First-principles data

[HSE06 hybrid DFT] orthorhombic ordered Y2Se0.5S2.5 in Immm, No. 71: calculated electronic band gap = 1.22 eV
[r2SCAN meta-GGA] olivine-type Mn2GeSe4: isochoric specific heat capacity (298 K) = 0.334 J/(g K)
[r2SCAN meta-GGA] orthorhombic PbLa3VO8 (lead lanthanum vanadium oxide) in Cmcm, No. 63: conduction-band Fröhlich electron–phonon coupling constant = 5.66, average LO phonon energy = 51 meV
[r2SCAN+U+rVV10] orthorhombic Cu4GeO6 in C222, No. 21: largest local moment = 0.66 Bohr magnetons, spontaneous magnetization = 0.00 T, energy of the lowest non-ferromagnetic order relative to the ferromagnetic state = -25.2 meV per magnetic atom
[r2SCAN+U] MgTaMoO6 in P42nm: electron effective mass = 2.30 m_e
[r2SCAN+rVV10] orthorhombic GdDyS2Br2 in Pmm2, No. 25: minimum Dy–S interatomic distance = 2.72 Å, minimum Gd–S interatomic distance = 2.73 Å, minimum Dy–Br interatomic distance = 2.81 Å, minimum Gd–Br interatomic distance = 2.83 Å
[HSE06 hybrid DFT] Na7Al3O8 in P-1: calculated electronic band gap = 4.57 eV
[HSE06 hybrid DFT] orthorhombic Sc2GaP (scandium gallium phosphide) in Cmcm, No. 63: lowest optical phonon frequency at Γ (imaginary shown as negative) = 81.13 cm⁻¹
[r2SCAN+rVV10 with HSE06 band edges] 1L-GaTe/Sn(100) (remark: this method failed a lab check: a barrier's change between two contacts, against spectra): n-type Schottky barrier = 0.643 eV, p-type Schottky barrier = 1.48 eV
[r2SCAN meta-GGA] orthorhombic CH3LiO3 in Pna21, No. 33: powder d_eff = 0.55 pm/V, maximum SHG coefficient d for parallel pump and harmonic polarizations = 0.96 pm/V, Miller coefficient = 0.333 pm/V
[r2SCAN+rVV10] orthorhombic UI2Cl in Cmcm, No. 63: average volume per atom = 35.0 Å3/atom
[r2SCAN+rVV10] a-Hf0.7Al0.3O1.85 (remark: a learned potential made the glass): minimum thermal conductivity at 300 K (Cahill-Pohl model) = 1.0 W/m·K, high-T Cahill-Watson-Pohl minimum thermal conductivity = 1.2 W/m·K, longitudinal speed of sound = 5.20 km/s, S-wave velocity = 2.76 km/s